DFT results

Crystal & Symmetry & System & Functional & Remark & Result \\
\hline
strontium chromium hafnium oxide (Sr3Cr2HfO9) & C2, No. 5 & - & r²SCAN+U and HSE06 & signs depend on the cell's orientation & piezoelectric matrix element e14 (stress-charge form) 0.30 C m⁻²; piezoelectric matrix element e16 (stress-charge form) -0.35 C m⁻²; piezoelectric matrix element e21 (stress-charge form) -0.25 C m⁻²; piezoelectric matrix element e22 (stress-charge form) -1.07 C m⁻²; piezoelectric matrix element e23 (stress-charge form) -0.07 C m⁻²; piezoelectric matrix element e25 (stress-charge form) 0.31 C m⁻² \\
Zn3CdS2Te2 & P3m1, No. 156 & tellurium-site antimony (site 1 of 2), site fraction 1/8 & DFT (PBEsol) & doubtful: the moment doesn't fit the electron count, so bands are partly filled on this k-mesh & net magnetic moment of the simulation cell (spin only) 0.556 μ_B; largest local spin magnetic moment μ_spin 0.106 μ_B \\
amorphous Hf0.9P0.1O2.05 on monolayer MoS2 & - & - & dielectric-dependent PBE0 & a learned potential made the glass; this method failed its lab check & calculated band gap of the dielectric 6.398 eV \\
amorphous Si0.449C0.551:H (31 at.% H, density 2.325 g/cm³) & - & - & r²SCAN+rVV10 & a learned potential made the glass & mean Born charge of C -1.97 e; mean Born charge of H -0.11 e; mean Born charge of Si 2.50 e \\
Bi2GeSe4 & R3m, No. 160 & - & r²SCAN + SOC & The undoped crystal's own electrons and holes change the coefficient by 10 μV/K or more up to 10¹⁹ per cm³ at 300 K, up to 10²⁰ at 600 K and up to 10²⁰ at 900 K, and the second set's often at heavier doping and lower temperature too. Those values, of which some even have their sign reversed, hang on the overlap, and on giving electrons and holes the same relaxation time. r2SCAN can close a real gap. HSE06 gives these bands a gap of 0.03 eV & thermopower S (undoped, T = 300 K) 41 μV/K; thermopower S (undoped, T = 600 K) 22 μV/K; thermopower S (undoped, T = 900 K) -7 μV/K \\
gold tin germanide (Au2SnGe) & R-3m, No. 166 & - & DFT (r2SCAN) & - & ρλ along the worst axis 7.10 ×10⁻¹⁶ Ω m² \\
CsLiSO3·2H2O & Cm & - & DFT (r2SCAN) & signs depend on the cell's orientation & ionic Pockels tensor component r11^ion 1.53 pm/V; ionic Pockels tensor component r21^ion -1.70 pm/V; ionic Pockels tensor component r23^ion -1.62 pm/V; ionic Pockels tensor component r62^ion -1.34 pm/V; ionic Pockels tensor component r33^ion 1.50 pm/V; ionic Pockels tensor component r42^ion -0.79 pm/V \\
La2Ru2Al3 & C2/m & - & DFT (r2SCAN) & - & real dielectric function ε_1(633 nm) -1.6; imaginary dielectric function ε_2(633 nm) 21 \\
rubidium manganese bromide (Rb2MnBr4) & I4/mmm, No. 139 & - & MACE-MPA-0 (machine-learned potential) & not the ground state & softest optical mode frequency at q = 0 (negative if unstable) 39.65 cm-1 \\
melilite-type ZnBa2Ge2OS6 & - & - & DFT (r2SCAN) & - & elastic stiffness constant C11 77.5 GPa; elastic stiffness constant C12 35.2 GPa; elastic stiffness constant C13 28.7 GPa; elastic stiffness constant C33 73.2 GPa; elastic stiffness constant C44 19.5 GPa; elastic stiffness constant C66 23.3 GPa \\
sodium ruthenium fluoride (Na2RuF6) & P42/mnm, No. 136 & - & DFT (r2SCAN) & - & mass density 3.49 g/cm³; E_hull (compound itself excluded from the hull) -59 meV atom⁻¹; crystal binding energy relative to isolated atoms 4.05 eV/atom \\
Mg-Ga compound Mg5Ga6 & P63/mcm, No. 193 & - & DFT (r2SCAN) & - & EFG V_zz (Ga) 4.96 ×10²¹ V/m²; EFG asymmetry parameter η at the Ga site 0.87; magnitude of C_Q(Ga) 20.5 MHz; highest Ga NQR frequency 11.5 MHz \\
Y-Rh-Au-Zn compound Y3RhAu2Zn3 & P-62m, No. 189 & - & DFT (r2SCAN) & - & calculated band-gap energy 0.0 eV \\
Pt3Si & C2/m & - & DFT (r2SCAN) & - & ⟨ε_2^inter⟩ (800–2500 nm) 39 \\
K2Li2PbO4 & C2/m & - & DFT (r2SCAN) & - & E_form -1.6 eV/atom \\
Sr3FeSi2O8 & Pmc21 & - & r²SCAN+U, with HSE06's ε∞ & - & wavenumber of the highest vibrational mode at the Brillouin zone center with TO–LO splitting 987 cm-1 \\
W-Mo-Mn compound WMoMn4 & F-43m, No. 216 & - & DFT (r2SCAN) & - & compression modulus 131 GPa \\
barium tantalum arsenide (Ba2TaAs3) & Cmcm, No. 63 & (100) face, 19.2 Å thick film & SG4 & - & WF 2.0 eV \\
Ir-Co-Ni compound Ir2Co8Ni & C2/m, No. 12 & - & SOGGA11 & - & near-Fermi-level density of states (DOS, window half-width ≈ 0.4 eV) 1.492 states/eV per atom; spin polarisation of the electronic states near the Fermi level -30.34 %; largest local spin magnetic moment μ_spin 1.617 μ_B \\
cesium lanthanum zinc chloride (CsLaZn2Cl8) & R-3, No. 148 & - & r²SCAN+rVV10 & - & energy above the convex hull 56 meV atom⁻¹; crystal binding energy relative to isolated atoms 3.61 eV/atom; mass density 3.38 g/cm³ \\
Ta-Mo compound TaMo2 & P4/mmm, No. 123 & - & PET-OMat-S (machine-learned potential) & - & E_form -0.1 eV/atom \\
La-Rh-In compound LaRh2In2 & P4/nmm, No. 129 & - & DFT (r2SCAN) & - & ε_2^inter(0.5 eV) 72; ε_2^inter(0.75 eV) 52; ε_2^inter(1 eV) 37; ε_2^inter(1.25 eV) 28; ε_2^inter(1.5 eV) 18; ε_2^inter(2 eV) 21 \\
calcium palladium fluoride (Ca2PdF6) & Cmce, No. 64 & CB electrons & r²SCAN + SOC & The electrons are so heavy that they may hop rather than move in bands, which the calculation assumes & S at carrier concentration 1e+18 cm⁻³ and T = 900 K -833 μV/K; S at carrier concentration 1e+19 cm⁻³ and T = 900 K -639 μV/K; S at carrier concentration 1e+20 cm⁻³ and T = 900 K -440 μV/K; S at carrier concentration 1e+21 cm⁻³ and T = 900 K -237 μV/K \\
Ba2B6O13H4 & P21, No. 4 & structure from r2SCAN relaxation & LC-ωPBE & - & calculated minimum vertical gap between the valence and conduction bands 12.92 eV \\
orthorhombic Al6Mn & - & manganese-site palladium, site fraction 1/6 & hybrid DFT (HSE06) & - & near-Fermi-level density of states (DOS, window half-width ≈ 0.4 eV) 0.225 states/eV per atom \\
bismuth chromium titanium oxide (BiCrTiO6) & P42nm, No. 102 & - & r²SCAN+U & - & compression modulus 198 GPa \\
Sc4RhAu2Zn & R-3m & - & DFT (r2SCAN) & - & E_form -0.8 eV/atom \\
copper manganese hafnium sulfide (Cu2MnHfS4) & Pm, No. 6 & - & r²SCAN+rVV10 & - & largest site-resolved magnetic moment 4.21 μ_B; saturation magnetisation μ_0M_s 0.00 T; FM stabilisation energy against the most favourable competing order -23 meV per magnetic atom \\
Ba3Te2Se & P-3m1, No. 164 & CB electrons & r²SCAN + SOC & - & maximum power factor divided by relaxation time at 300 K 10 ×10¹⁰ W/(m K² s); maximum power factor divided by relaxation time at 600 K 29 ×10¹⁰ W/(m K² s); maximum power factor divided by relaxation time at 900 K 50 ×10¹⁰ W/(m K² s) \\
zinc blende gallium arsenide & F-43m, No. 216 & beryllium–copper complex (Be_Ga–Cu_Ga) & hybrid DFT (HSE06) & - & ε(0/−) − E_v 0.11 eV; E_c − ε(0/−) 1.24 eV; ε(−/2−) − E_v 0.37 eV; E_c − ε(−/2−) 0.98 eV; ε(2−/3−) − E_v 0.81 eV; E_c − ε(2−/3−) 0.54 eV \\
C19H18O3 & P-1 & - & r²SCAN+rVV10 & - & energy above the convex hull 230 meV atom⁻¹; crystal binding energy relative to isolated atoms 5.03 eV/atom; mass density 1.35 g/cm³ \\
Mg-Zr compound Mg4Zr3 & I4/mmm, No. 139 & - & DFT (r2SCAN) & - & average Bader volume of Mg 14.4 Å3; average Bader volume of Zr 33.3 Å3 \\